Calculated properties

At the r2SCAN level, Pd4Au3Sn (I4/mmm) shows a CIELAB lightness L* of 81, a CIE 1976 a* coordinate of 0.00, a CIE b* of 5 and a chroma in the CIE L*a*b* colour space of 5. According to r2SCAN, Ti₄C₂SbTe (P6̄m2, no. 187) has a CIELAB lightness L* of 73, a CIE 1976 a* coordinate of 5, a CIE b* of 6 and a chroma in the CIE L*a*b* colour space of 8. At the r2SCAN level, ScPt₆Al (P4/mmm, no. 123) shows a CIELAB lightness L* of 80, a CIE 1976 a* coordinate of 3, a CIE b* of -6 and a chroma in the CIE L*a*b* colour space of 7. According to r2SCAN, Li₂Mg₂Rh₂InGa (P4̄m2, no. 115) has a CIELAB lightness L* of 82, a CIE 1976 a* coordinate of -1, a CIE b* of 7 and a chroma in the CIE L*a*b* colour space of 7. According to r2SCAN, Sr₂MgPd₃Sn₄ (P4̄m2, no. 115) has a CIELAB lightness L* of 81, a CIE 1976 a* coordinate of -3, a CIE b* of 29 and a chroma in the CIE L*a*b* colour space of 30. At the r2SCAN level, Y₇In₃C₂ (Cmmm, no. 65) shows a CIELAB lightness L* of 76, a CIE 1976 a* coordinate of 2, a CIE b* of -2 and a chroma in the CIE L*a*b* colour space of 3. At the r2SCAN level, Au₂GaBi₂ (C2/m, no. 12) shows a CIELAB lightness L* of 88, a CIE 1976 a* coordinate of 0.00, a CIE b* of 0.00 and a chroma in the CIE L*a*b* colour space of 0.00. According to r2SCAN, Sr₂CaMg₃ (P4/mmm, no. 123) has a CIELAB lightness L* of 82, a CIE 1976 a* coordinate of -6, a CIE b* of 2 and a chroma in the CIE L*a*b* colour space of 7. According to r2SCAN, Nb₆SnSb (Amm2, no. 38) has a CIELAB lightness L* of 79, a CIE 1976 a* coordinate of 0.00, a CIE b* of 2 and a chroma in the CIE L*a*b* colour space of 2. According to r2SCAN, Ni₂CuZn (P4/mmm, no. 123) has a CIELAB lightness L* of 82, a CIE 1976 a* coordinate of -2, a CIE b* of 8 and a chroma in the CIE L*a*b* colour space of 8. At the r2SCAN level, Hg2Tl7 (P-3m1) shows a CIELAB lightness L* of 91, a CIE 1976 a* coordinate of -4, a CIE b* of 8 and a chroma in the CIE L*a*b* colour space of 9. At the r2SCAN level, Ba₂Ag₁₂Al₅ (R3̄m, no. 166) shows a CIELAB lightness L* of 84, a CIE 1976 a* coordinate of 2, a CIE b* of 3 and a chroma in the CIE L*a*b* colour space of 3. At the r2SCAN level, Ca2Rh5Ge4 (Fmmm) shows a CIELAB lightness L* of 77, a CIE 1976 a* coordinate of 1, a CIE b* of 8 and a chroma in the CIE L*a*b* colour space of 8. According to r2SCAN, Hf₂NiIr (P2₁/m, no. 11) has a CIELAB lightness L* of 79, a CIE 1976 a* coordinate of -1, a CIE b* of 7 and a chroma in the CIE L*a*b* colour space of 7. According to r2SCAN+rVV10, Tl4TeSe4 (C2/m) has a CIELAB lightness L* of 78, a CIE 1976 a* coordinate of 0.00, a CIE b* of -4 and a chroma in the CIE L*a*b* colour space of 4. At the r2SCAN level, ScMgRh₂ (P4/mmm, no. 123) shows a CIELAB lightness L* of 78, a CIE 1976 a* coordinate of 1, a CIE b* of 12 and a chroma in the CIE L*a*b* colour space of 12.